First-principles data

We ran SevenNet-0 (machine-learned potential) on the cadmium zinc telluride Cd2ZnTe3 in P3m1 (+0.5% biaxial strain in the (0001) plane) (remark: without LO-TO splitting) and found that its top optical phonon is 157 cm⁻¹.

We ran r2SCAN+rVV10 on HfSeS in P21/m (remark: without LO-TO splitting) and found that its top optical phonon is 313 cm⁻¹.

When Li6Zr2O7 in C2/c is calculated with r2SCAN meta-GGA (remark: without LO-TO splitting), the top optical phonon is 819 cm⁻¹.

We ran SevenNet-0 (machine-learned potential) on HfSc3Ta4Ga4 intermetallic in I4mm (remark: without LO-TO splitting) and found that its top optical phonon is 180 cm⁻¹.

When the barium strontium arsenide Ba2SrAs2 in P-3m1 is calculated with HSE06 hybrid DFT (remark: without LO-TO splitting), the top optical phonon is 143 cm⁻¹.

When chalcopyrite cadmium tin phosphide in I-42d is calculated with DFT-LDA (remark: without LO-TO splitting), the top optical phonon is 349 cm⁻¹.

We ran r2SCAN+D3(BJ) on Se in Cmme (remark: without LO-TO splitting) and found that its top optical phonon is 395 cm⁻¹. Measurements on Se (trigonal selenium, P3121) find a highest zone-centre phonon of 237 cm⁻¹ (single crystal, A1, Raman).

When ordered In0.4Al0.6P in I-4m2 is calculated with r2SCAN meta-GGA (remark: without LO-TO splitting), the top optical phonon is 458 cm⁻¹.

When Cs4HCl2Br in P2/m is calculated with r2SCAN meta-GGA (remark: without LO-TO splitting), the top optical phonon is 419 cm⁻¹.

We ran HISS on RuPdZn2 intermetallic in Fm-3m (remark: without LO-TO splitting) and found that its top optical phonon is 226 cm⁻¹.

We ran r2SCAN meta-GGA on BaTiF6 (barium hexafluorotitanate) in Fm-3m (remark: without LO-TO splitting) and found that its top optical phonon is 631 cm⁻¹.

When HfCo3 intermetallic in Pm-3m is calculated with r2SCAN meta-GGA (remark: without LO-TO splitting), the top optical phonon is 247 cm⁻¹.

We ran HSE12 on AuSn2 intermetallic in I4/mcm (remark: without LO-TO splitting) and found that its top optical phonon is 130 cm⁻¹.

We ran r2SCAN meta-GGA on CsAlSeS in Ama2 (+1% uniaxial strain along [001]) (remark: without LO-TO splitting) and found that its top optical phonon is 501 cm⁻¹.

We ran BEEF-vdW on WC-type ZrSe in P-6m2 (remark: without LO-TO splitting) and found that its top optical phonon is 228 cm⁻¹.

When BaScF5 in C2/c is calculated with r2SCAN meta-GGA (remark: has imaginary modes; without LO-TO splitting), the top optical phonon is 502 cm⁻¹.

When the beryllium cadmium selenide BeCd2Se3 in P3m1 is calculated with r2SCAN+D3(BJ)-ATM (remark: without LO-TO splitting), the top optical phonon is 552 cm⁻¹.

We ran DFT (PBEsol) on TiPtNiZn intermetallic in I-4m2 (remark: without LO-TO splitting) and found that its top optical phonon is 280 cm⁻¹.

When the scandium titanium oxide ScTiO in P4/nmm is calculated with r2SCAN meta-GGA (remark: has imaginary modes; without LO-TO splitting), the top optical phonon is 426 cm⁻¹.

We ran r2SCAN meta-GGA on MgAlON in Pca2_1 (remark: without LO-TO splitting) and found that its top optical phonon is 770 cm⁻¹.

When Cd3ZnS3Te in P3m1 (+3% biaxial strain in the (0001) plane, other dimensions held) is calculated with Stillinger-Weber (force field) (remark: without LO-TO splitting), the top optical phonon is 416 cm⁻¹.

When the potassium lithium tin telluride K2Li2SnTe4 in Fmm2 (+3.6% biaxial strain in the (001) plane, other dimensions held) is calculated with r2SCAN meta-GGA (remark: without LO-TO splitting), the top optical phonon is 327 cm⁻¹.

We ran r2SCAN meta-GGA on Zn4S2SeTe in P-4m2 (remark: without LO-TO splitting) and found that its top optical phonon is 309 cm⁻¹.

We ran PET-OMat-S (machine-learned potential) on InAl4P4Sb in R3m (+1.5% uniaxial strain along [11-20]) (remark: without LO-TO splitting) and found that its top optical phonon is 438 cm⁻¹.